Simulation summary

1. monoclinic Co1 P1 Ta1 in P2₁/m: DFT-r2SCAN (ρλ)_max (worst transport axis) 27.8 ×10⁻¹⁶ Ω m², transport spin polarization 23 %
2. tetragonal Cu1 Fe8 in I4/mmm: r2SCAN + spin-orbit coupling spin contribution to the magnetization 2.37 T
3. monoclinic Au3 P7 Sn1 in P2₁/m, electron self-trapping: DFT-r2SCAN (remark: no self-trapped carrier was found) trapping energy 0.00 eV
4. Ag2ZnSiS4 in Pc: DFT-r2SCAN mean linear thermal expansivity at 1000 K 10.4 ppm/°C
5. MnPtAl in P63/mmc, (0001) surface: DFT-r2SCAN E_vac − EF 3.79 eV
6. tetragonal Ag1 Pt1 Rh1 in P4/nmm: DFT-HSE06 computed electronic band gap 0.00 eV
7. hexagonal Mg1 Nb3 S6 in P6₃22: DFT-r2SCAN main component Vzz of the EFG tensor at Mg -0.71 ×10²¹ V/m², Mg quadrupolar asymmetry parameter ηQ 0.00, modulus of the magnesium nuclear quadrupole coupling e²Qq/h 3.43 MHz, highest zero-field quadrupole resonance frequency of the Mg nuclei 1.03 MHz, main component Vzz of the EFG tensor at S -2.41 ×10²¹ V/m², S quadrupolar asymmetry parameter ηQ 0.83
8. orthorhombic Ca1 Ga1 Lu1 Si1 in Amm2: DFT-r2SCAN (remark: doubtful) Fermi velocity averaged over the Fermi surface 3.106 10⁵ m/s
9. orthorhombic Sc1 Y1 in Pmma: DFT-r2SCAN net spin moment 0.69 μ_B/atom
10. monoclinic Hf1 Mg2 O4 in C2/m, electron transport: r2SCAN + spin-orbit coupling S at carrier concentration 1e+18 cm⁻³ and T = 900 K -576 μV K⁻¹, S at carrier concentration 1e+19 cm⁻³ and T = 900 K -379 μV K⁻¹, S at carrier concentration 1e+20 cm⁻³ and T = 900 K -194 μV K⁻¹, S at carrier concentration 1e+21 cm⁻³ and T = 900 K -73 μV K⁻¹
11. rhombohedral Mn1 O6 Pd1 Sr2 in R3̄: DFT-HSE06 size of the largest magnetic moment inside any manganese atomic sphere 2.65 μ_B
12. monoclinic In5 Sn2 in C2/m, +0.5% uniaxial strain along [100]: DFT-r2SCAN average volume per atom 26.8 A^3/atom